Computed values

In8NP7 (P-4m2, No. 115) | DFT-r2SCAN | harmonic average of the effective mass of holes over crystal directions 0.110 m₀
TiP3O9 (Cc) | r²SCAN+U | paramagnetic Curie temperature θ_p 0.24 K
CrNi9Al2 (P4/mmm, No. 123) | DFT-r2SCAN | electric field gradient V_zz at Cr 1.03 ×10²¹ V/m² | chromium electric field gradient (EFG) asymmetry parameter 0.00 | unsigned quadrupole coupling constant (QCC) of Cr 3.75 MHz | frequency of the uppermost Cr NQR line 1.87 MHz | electric field gradient V_zz at Al -0.04 ×10²¹ V/m²
chalcopyrite MgSiP2 (I-42d, No. 122), absolute temperature 600 K | DFT-r2SCAN | frequency at 50% cumulative lattice thermal conductivity 72 cm^-1 | frequency at 90% cumulative lattice thermal conductivity 199 cm^-1
Ti4Mo3Pt (Pmmm, No. 47) | DFT-r2SCAN | g(E_F) 1.02 per eV per atom
Al2ZrS5 (P21/m, No. 11) | r²SCAN+rVV10 | magnetic moment 0.00 μB/atom
Y2InAs2(001) surface (P4/nmm, No. 129) | DFT-r2SCAN (remark: perhaps lowered by a distortion) | surface energy γ 0.40 J/m²
YNi4Sn (Cmmm) | DFT-r2SCAN | interband part of Im ε(ω) at a photon energy of 0.5 eV 100 | interband part of Im ε(ω) at a photon energy of 0.75 eV 49 | interband part of Im ε(ω) at a photon energy of 1 eV 38 | interband part of Im ε(ω) at a photon energy of 1.25 eV 30 | interband part of Im ε(ω) at a photon energy of 1.5 eV 23 | interband part of Im ε(ω) at a photon energy of 2 eV 15
LiSrBO3 (P21/c), on the r2SCAN structure | CAM-B3LYP | theoretical smallest direct gap 9.74 eV
Y2Bi4S9 (P-3c1) | r²SCAN+rVV10 | Y RMS displacement per axis at 298 K 0.103 Å | Bi RMS displacement per axis at 298 K 0.114 Å | S RMS displacement per axis at 298 K 0.115 Å
RbLiNpO3 (Cmcm, No. 63) | DFT-r2SCAN | μ_0M_s 0.36 T
Li2PmYS4 (P2/m) | DFT-r2SCAN (remark: 4f levels left out) | theoretical smallest direct gap 2.24 eV